DFT results

Compound & Space group & System & Theory & Remark & Result \\
\hline
tetragonal GeSi3 & P-4m2 & shear strain of +1.5% between the [100] and [001] directions & DFT (PBEsol) & - & energy relative to the unstrained cell 1.038 meV/atom; shear stress 1.077 GPa \\
W3MoO12 & I4mm & +1.2% uniaxial strain along [100] & PET-OMAD-S (machine-learned potential) & - & energy relative to the unstrained cell 2.797 meV/atom; uniaxial stress, positive in tension 5.410 GPa \\
trigonal calcium magnesium arsenide CaMg5As4 & P-3m1 & under biaxial strain of -4.5% in the (10-10) plane & DFT (r2SCAN) & - & energy relative to the unstrained cell 32.16 meV/atom; mean in-plane stress, positive in tension -5.502 GPa \\
tetragonal CdAg2GeS4 & I-4 & under biaxial strain of +2.25% in the (001) plane & DFT (r2SCAN) & - & energy relative to the unstrained cell 3.201 meV/atom; mean in-plane stress, positive in tension 0.976 GPa \\
GeSi5 & Imm2 & +3% uniaxial strain along [001] & GFN1-xTB (tight binding) & - & energy relative to the unstrained cell 5.491 meV/atom; uniaxial stress, positive in tension 2.679 GPa \\
cubic manganese cobalt germanide MnCo2Ge & Fm-3m & under biaxial strain of -3% in the (001) plane & PET-OMat-S (machine-learned potential) & - & energy relative to the unstrained cell 14.69 meV/atom; mean in-plane stress, positive in tension -6.215 GPa \\
β-beryllium oxide & - & under biaxial strain of +1.2% in the (100) plane & PBEsol+D3(BJ) & - & energy relative to the unstrained cell 2.577 meV/atom; mean in-plane stress, positive in tension 4.971 GPa \\
cubic iron monosilicide & Pm-3m & under biaxial strain of +1% in the (111) plane & vdW-DF3-opt2 & - & energy relative to the unstrained cell 2.351 meV/atom; mean in-plane stress, positive in tension 3.668 GPa \\
zinc-blende ZnSe & - & shear strain of +2.4% between the [110] and [001] directions & Stillinger-Weber (force field) & - & energy relative to the unstrained cell 1.242 meV/atom; shear stress 0.732 GPa \\
triclinic In2YCsI4Br2 & P1 & +1% [001] uniaxial strain & DFT (LDA) & doubtful: it relaxed to a cell whose proportions differ from the given one's by over 8% & energy relative to the unstrained cell -0.687 meV/atom; uniaxial stress, positive in tension -0.057 GPa \\
chalcostibite copper antimony disulfide & - & under biaxial strain of -1.5% in the (001) plane & PET-MAD-S 1.6 (machine-learned potential) & - & energy relative to the unstrained cell 2.826 meV/atom; mean in-plane stress, positive in tension -1.461 GPa \\
Hg2SnSiAs4 & I-4 & +2% biaxial strain in the (001) plane & DFT (LDA) & - & energy relative to the unstrained cell 4.607 meV/atom; mean in-plane stress, positive in tension 1.436 GPa \\
orthorhombic magnesium zinc arsenide Mg2ZnAs2 & Ibam & -3% [001] uniaxial strain & PET-OMAD-S (machine-learned potential) & - & energy relative to the unstrained cell 3.785 meV/atom; uniaxial stress, positive in tension -2.113 GPa \\
tetragonal indium gallium aluminum arsenide In2Ga2AlAs5 & I-4m2 & under biaxial strain of +0.8% in the (001) plane & DFT (r2SCAN) & - & energy relative to the unstrained cell 0.998 meV/atom; mean in-plane stress, positive in tension 0.793 GPa \\
tetragonal cadmium zinc sulfide CdZn2S3 & I-4m2 & +3% biaxial strain parallel to (001), zero out-of-plane strain & PET-MAD-S 1.6 (machine-learned potential) & - & energy relative to the unstrained cell 16.44 meV/atom; mean in-plane stress, positive in tension 3.875 GPa \\
InGaAl2N4 & I-4 & +1.5% biaxial strain in the (001) plane & MS0 & - & energy relative to the unstrained cell 3.793 meV/atom; mean in-plane stress, positive in tension 3.451 GPa \\
CsTcF6 & R-3m & -1.5% biaxial strain in the (0001) plane & DFT (PBEsol) & - & energy relative to the unstrained cell 0.945 meV/atom; mean in-plane stress, positive in tension -0.367 GPa \\
tetragonal Pt-Pd-Au compound PtPd2Au & P4/mmm & under biaxial strain of +1% in the (001) plane & DFT (PBEsol) & doubtful & energy relative to the unstrained cell 1.397 meV/atom \\
wurtzite CdSe & P63mc & -0.8% biaxial strain in the (11-20) plane & Stillinger-Weber (force field) & - & energy relative to the unstrained cell 1.204 meV/atom; mean in-plane stress, positive in tension -0.878 GPa \\
W4S3Se5 & P3m1 & +2.4% biaxial strain in the (0001) plane, other dimensions held & r2SCAN+D3(BJ) & - & energy relative to the unstrained cell 18.10 meV/atom; mean in-plane stress, positive in tension 5.905 GPa \\
rock-salt zinc oxide & Fm-3m & +1% [001] uniaxial strain & DFT (PBEsol) & - & energy relative to the unstrained cell 0.390 meV/atom; uniaxial stress, positive in tension 1.381 GPa \\
α-cristobalite GeO2 & P41212 & +1.5% uniaxial strain along [100] & r2SCAN-L & - & energy relative to the unstrained cell -0.271 meV/atom; uniaxial stress, positive in tension 0.544 GPa \\
Nb3Rh & Pm-3n & +2% biaxial strain in the (111) plane & MACE-MPA-0 (machine-learned potential) & - & energy relative to the unstrained cell 11.31 meV/atom; mean in-plane stress, positive in tension 5.128 GPa \\
tetragonal Li4OBr2 & I4/mmm & under biaxial strain of +1% in the (110) plane & AM05 & - & energy relative to the unstrained cell 0.713 meV/atom; mean in-plane stress, positive in tension 0.740 GPa \\